{"compound": "Hf5CoAs3", "space_group": "Pnma", "method": "r²SCAN", "unit cell volume (36 atoms) [Å³]": 661.3}
{"compound": "Ti3Mo", "space_group": "Pm-3n", "method": "r²SCAN", "cell volume V [Å³]": 133.7, "number of formula units Z": 2, "volume per atom [Å³]": 16.71}
{"compound": "Al₂PN", "space_group": "P4/mmm", "method": "r²SCAN", "unit cell volume [Å³]": 49.66, "number of formula units Z": 1}
{"compound": "CaSiF6", "space_group": "Fm-3m", "method": "r²SCAN", "unit cell volume (Z = 4) [Å³]": 487.0, "volume per atom [Å³]": 15.22}
{"compound": "VN", "space_group": "P6₃/mmc", "method": "r²SCAN", "conventional cell volume [Å³]": 33.97, "number of formula units Z": 2}
{"compound": "rocksalt ScP", "method": "PBEsol", "unit cell volume [Å³]": 145.0, "number of formula units Z": 4}
{"compound": "Ti₂NiAl₃", "space_group": "R3̄m", "method": "PBEsol", "cell volume (hexagonal axes, Z = 3) [Å³]": 262.0}
{"compound": "Co₃Rh₅", "space_group": "P4/mmm", "method": "PBEsol", "unit cell volume [Å³]": 99.20, "number of atoms in the cell": 8}